First-principles data

Ga₂Al₅ (space group #166); r²SCAN; formation energy 0.16 eV per atom
infinite-layer LaNiO₂; LAK (remark: in its own antiferromagnetic order); net magnetic moment 0.00 μB per atom